Ba3YPtRuO9 (C2/m, No. 12) by r2SCAN meta-GGA => bulk-to-shear modulus ratio 2.93, longitudinal wave speed cL 4.96 km/s, transverse acoustic velocity 2.40 km/s, Debye sound velocity vD 2.70 km/s, Debye temperature 328 K, minimum lattice thermal conductivity 0.90 W/(m K)